Computed values

r²SCAN+rVV10 gives orthorhombic Cd2ZnSe2S (No. 36) a net magnetic moment of 0.00 μB per formula unit.